CoHg2MgTe4 [I-42m]
functional: DFT-HSE06
computed smallest direct band-gap energy E_g,dir: 1.62 eV

AuIr2Y4 [R-3m]
functional: DFT-r2SCAN
Fermi-level density of states: 0.52 per eV per atom